Calculated properties

MgSe2 (space group P-3m1) by LDA => unit-cell volume 63.67 Å³, number of atoms in the cell 3, volume per atom 21.22 Å³
monoclinic ordered Ga$_{0.75}$Al$_{0.25}$N (space group Pm, #6) by PBE => volume of the unit cell (8 atoms) 91.82 Å³, volume per atom 11.48 Å³
K2HgZn2GeTe6 (space group C2/c) by r²SCAN+rVV10 => unit-cell volume (96 atoms) 3225 Å³, volume per atom 33.59 Å³
rhombohedral Ag$_3$V$_2$F$_{14}$ (space group R$\bar{3}$, #148) by r²SCAN+U => conventional cell volume (hexagonal axes, 57 atoms) 930.2 Å³